According to r²SCAN, MgGa6 (space group P4/nbm) has a plasma frequency ωp of 5.56 eV, an rms band velocity at the Fermi level of 8.55 ×10⁵ m/s, a ρ0λ product of 14.3 ×10⁻¹⁶ Ω m², a minimum plasma frequency of 4.76 eV, an ωp,max of 5.92 eV and a product of resistivity and electron mean free path along the most favourable axis of 13.2 ×10⁻¹⁶ Ω m². At the r²SCAN level, BaCa2Mg3 (space group P4/mmm) shows a plasma frequency ωp of 3.91 eV, an rms band velocity at the Fermi level of 4.50 ×10⁵ m/s, a ρ0λ product of 17.3 ×10⁻¹⁶ Ω m², a minimum plasma frequency of 3.28 eV, an ωp,max of 4.19 eV and a product of resistivity and electron mean free path along the most favourable axis of 15.1 ×10⁻¹⁶ Ω m². At the r²SCAN level, YRhBC (space group P4/nmm) shows a plasma frequency ωp of 4.88 eV, an rms band velocity at the Fermi level of 5.91 ×10⁵ m/s, a ρ0λ product of 12.8 ×10⁻¹⁶ Ω m², a minimum plasma frequency of 3.49 eV, an ωp,max of 5.44 eV and a product of resistivity and electron mean free path along the most favourable axis of 10.7 ×10⁻¹⁶ Ω m². At the r²SCAN level, Rh3Bi (space group Pm-3m) shows a plasma frequency ωp of 3.34 eV, an rms band velocity at the Fermi level of 4.14 ×10⁵ m/s and a ρ0λ product of 18.6 ×10⁻¹⁶ Ω m². According to r²SCAN, Sc3Pd4Ge4 (space group Immm) has a plasma frequency ωp of 2.90 eV, an rms band velocity at the Fermi level of 3.16 ×10⁵ m/s, a ρ0λ product of 21.5 ×10⁻¹⁶ Ω m², a minimum plasma frequency of 2.22 eV, an ωp,max of 3.45 eV and a product of resistivity and electron mean free path along the most favourable axis of 17.4 ×10⁻¹⁶ Ω m². At the r²SCAN level, Ni2ZnGe2 (space group P-3m1) shows a plasma frequency ωp of 4.79 eV, an rms band velocity at the Fermi level of 7.34 ×10⁵ m/s, a ρ0λ product of 16.1 ×10⁻¹⁶ Ω m², a minimum plasma frequency of 4.65 eV, an ωp,max of 5.08 eV and a product of resistivity and electron mean free path along the most favourable axis of 14.4 ×10⁻¹⁶ Ω m². At the r²SCAN level, Sc3ZrPd4 (space group R-3m) shows a plasma frequency ωp of 4.91 eV, an rms band velocity at the Fermi level of 4.78 ×10⁵ m/s, a ρ0λ product of 10.6 ×10⁻¹⁶ Ω m², a minimum plasma frequency of 4.60 eV, an ωp,max of 5.06 eV and a product of resistivity and electron mean free path along the most favourable axis of 10.1 ×10⁻¹⁶ Ω m². According to r²SCAN, Mg2Ni3Sb (space group R-3m) has a plasma frequency ωp of 4.69 eV, an rms band velocity at the Fermi level of 4.83 ×10⁵ m/s, a ρ0λ product of 12.0 ×10⁻¹⁶ Ω m², a minimum plasma frequency of 3.36 eV, an ωp,max of 6.59 eV and a product of resistivity and electron mean free path along the most favourable axis of 6.71 ×10⁻¹⁶ Ω m². According to r²SCAN, Zr4PdPt (space group P4/mcc) has a plasma frequency ωp of 2.37 eV, an rms band velocity at the Fermi level of 2.05 ×10⁵ m/s, a ρ0λ product of 19.8 ×10⁻¹⁶ Ω m², a minimum plasma frequency of 2.15 eV, an ωp,max of 2.77 eV and a product of resistivity and electron mean free path along the most favourable axis of 16.2 ×10⁻¹⁶ Ω m². At the r²SCAN level, YWN2 (space group Pnma) shows a plasma frequency ωp of 1.82 eV, an rms band velocity at the Fermi level of 5.22 ×10⁵ m/s, a ρ0λ product of 79.3 ×10⁻¹⁶ Ω m², a minimum plasma frequency of 1.47 eV, an ωp,max of 2.20 eV and a product of resistivity and electron mean free path along the most favourable axis of 56.7 ×10⁻¹⁶ Ω m². According to r²SCAN, HoNi10Si2 (space group P4/nmm) has a plasma frequency ωp of 2.53 eV, an rms band velocity at the Fermi level of 1.95 ×10⁵ m/s, a ρ0λ product of 17.1 ×10⁻¹⁶ Ω m², a minimum plasma frequency of 2.19 eV, an ωp,max of 2.68 eV and a product of resistivity and electron mean free path along the most favourable axis of 16.0 ×10⁻¹⁶ Ω m². At the r²SCAN level, Y4CSe3 (space group Cmmm) shows a plasma frequency ωp of 3.15 eV, an rms band velocity at the Fermi level of 5.35 ×10⁵ m/s, a ρ0λ product of 27.8 ×10⁻¹⁶ Ω m², a minimum plasma frequency of 2.98 eV, an ωp,max of 3.25 eV and a product of resistivity and electron mean free path along the most favourable axis of 25.9 ×10⁻¹⁶ Ω m².